Calculated properties

Task: estimate the HSE result for CrWMo$_2$Pt$_8$ (space group I4/mmm, no. 139).
Answer: cell volume V 358.6 Å³ and number of atoms in the cell 24

Q: What does MS-B86bl give for Ga6P2AsSb3 (space group P3m1)?
A: The unit-cell volume (12 atoms) is 303.9 Å³.

Q: What does GGA-PBE give for Cs$_2$TiCl$_3$Br$_3$ (space group R3m, no. 160)?
A: The volume of the unit cell (hexagonal axes, 27 atoms) is 877.0 Å³.

Q: What does r²SCAN give for La$_2$Cr$_2$CSi$_2$ (space group I4/mmm, no. 139)?
A: The volume of the conventional unit cell is 264.0 Å³ and the number of formula units Z is 2.

Q: What does PBE+D3(BJ) give for SbB$_5$P$_6$ (space group Amm2, no. 38)?
A: The volume of the unit cell (Z = 2) is 389.2 Å³.

Q: What does DFT-LDA give for rock salt sodium iodide?
A: The volume of the unit cell is 245.7 Å³ and the number of atoms in the cell is 8.

Q: What does revTPSS give for Ti$_2$WB$_2$ (space group P4/mbm, no. 127)?
A: The cell volume (10 atoms) is 113.7 Å³.

Q: What does HISS give for TiHg (space group P4/nmm, no. 129)?
A: The unit cell volume is 74.96 Å³, the number of atoms in the cell is 4 and the volume per atom is 18.74 Å³.

Q: What does r²SCAN give for Ga$_2$Al$_3$BAs$_6$ (space group Cm, no. 8)?
A: The unit-cell volume is 510.0 Å³ and the number of atoms in the cell is 24.

Task: estimate the PBE+U result for LuEu$_4$Mo$_2$B$_7$ (space group Cmmm, no. 65).
Answer: volume of the conventional unit cell 503.4 Å³ and number of formula units Z 2

Q: What does GGA-PBE give for Cd$_3$SSe$_2$ (space group Imm2, no. 44)?
A: The unit cell volume (12 atoms) is 342.2 Å³ and the volume per atom is 28.52 Å³.

Task: estimate the rSCAN result for Ba$_3$CaAu (space group Pm-3m, no. 221).
Answer: cell volume 274.6 Å³ and number of atoms in the cell 5

Q: What does HSE give for TlHfS$_2$Cl (space group P2$_1$/m, no. 11)?
A: The conventional cell volume (10 atoms) is 272.6 Å³.

Q: What does GGA-PBEsol give for BaFCl (space group P4/nmm)?
A: The cell volume (Z = 2) is 134.9 Å³.

Task: estimate the r²SCAN result for Hf$_5$NbCo$_4$ (space group P4/mmm, no. 123).
Answer: cell volume V (Z = 1) 167.5 Å³

Q: What does DFT-LDA give for Ga$_4$AlSb$_3$As$_2$ (space group Imm2, no. 44)?
A: The volume of the conventional unit cell is 516.6 Å³ and the number of formula units Z is 2.

Q: What does PET-MAD-S 1.6 (machine-learned potential) give for Ba$_3$LaTa$_4$Ir$_4$ (space group I4mm, no. 107)?
A: The unit cell volume (Z = 2) is 648.1 Å³.

Q: What does HSE give for In3GaP2Sb2 (space group Amm2)?
A: The unit-cell volume (16 atoms) is 457.2 Å³ and the volume per atom is 28.58 Å³.

Q: What does GGA-PBE give for TiS (space group P-6m2)?
A: The cell volume V is 29.76 Å³ and the number of atoms in the cell is 2.

Q: What does MACE-MPA-0 (machine-learned potential) give for Li$_7$TaO$_6$ (space group R3, no. 146)?
A: The cell volume (hexagonal axes) is 402.3 Å³ and the number of formula units Z is 3.

Task: estimate the HSE06+D3(BJ) result for SnTe$_2$ (tin ditelluride) (space group P4$_2$/nmc, no. 137).
Answer: unit cell volume 204.7 Å³ and number of atoms in the cell 6

Q: What does SCAN give for MgSnAs$_2$ (space group P3m1, no. 156)?
A: The volume of the unit cell (Z = 1) is 110.7 Å³ and the volume per atom is 27.67 Å³.

Q: What does GGA-PBE give for ZrTaN$_2$ (space group P-6m2, no. 187)?
A: The unit cell volume is 45.39 Å³ and the number of formula units Z is 1.

Task: estimate the PET-OMAD-S (machine-learned potential) result for AlB2-type yttrium diboride (space group P6/mmm, no. 191).
Answer: unit cell volume 35.49 Å³ and number of atoms in the cell 3